First-principles data

1. elpasolite Cs2KScCl6 (Fm-3m): r²SCAN+rVV10 cesium 5p occupation number per atom 6.0, Cs 5p-band center vs. VBM (occupied states) -6.00 eV, potassium 3p occupation number per atom 6.0, K 3p-band center vs. VBM (occupied states) -10.88 eV, scandium 3d occupation number per atom 1.5, chlorine 3p occupation number per atom 5.6
2. Rb3Li2HgF8 (P-3m1): DFT-r2SCAN g(EF) 0.60 per eV per atom
3. scandium selenide ScSe (P6_3/mmc): DFT-r2SCAN g(EF) 0.27 per eV per atom
4. YAsS2 (Cm): PET-MAD-S 1.6+D3(BJ) (machine-learned potential) lowest Γ-point phonon frequency excluding acoustic modes (imaginary reported as negative) 62.56 cm^-1
5. tetragonal BaTiO3 (100) covered by monoclinic Bi2In4S9 (100): r²SCAN+rVV10 work of separation (WoS) 0.461 J/m2, shortest distance across the interface 2.23 angstrom, dipole potential step across the interface 1.53 eV
6. CaZnOS (P6_3mc), N_O: DD-RSH-CAM (+1/0) charge transition level above the VBM 1.29 eV, (+1/0) charge transition level below the CBM 3.68 eV, (0/−1) charge transition level above the VBM 2.80 eV, (0/−1) charge transition level below the CBM 2.17 eV
7. Im-3m K(110) on C2/c ZnSiO3(010): r²SCAN+rVV10 with HSE06 band edges (remark: this method failed a lab check: a barrier's change between two metals on one substrate) n-type Schottky barrier 1.01 eV, p-type Schottky barrier 4.54 eV
8. intermetallic LaMgRh (Pnma): DFT-r2SCAN (remark: metallic, and in good metals electrons carry most of the heat) B/G ratio 3.06, longitudinal wave speed cL 3.95 km s⁻¹, transverse elastic wave velocity vt 1.88 km s⁻¹, mean sound speed 2.12 km s⁻¹, TD 223 K, lower limit of lattice thermal conductivity 0.54 W/m-K
9. molybdenum manganese boride MoMn2B4 (Immm): revTPSS cell volume per atom 8 Å³/atom
10. BaCdNH (P6_3mc): PET-MAD-S 1.6 (machine-learned potential) cell volume per atom 19 Å³/atom
11. BeCdSi2As4 (I-4), uniaxial strain ε = -2.25% along [001]: PET-OMAD-S (machine-learned potential) lowest Γ-point phonon frequency excluding acoustic modes (imaginary reported as negative) 70.43 cm^-1
12. CuBS2 (I-42d), conduction-band electrons: HSE06 with spin–orbit coupling thermopower S with 1e+18 carriers/cm³ at 300 K -383 μV K⁻¹, thermopower S with 1e+19 carriers/cm³ at 300 K -195 μV K⁻¹, thermopower S with 1e+20 carriers/cm³ at 300 K -60 μV K⁻¹, thermopower S with 1e+21 carriers/cm³ at 300 K -38 μV K⁻¹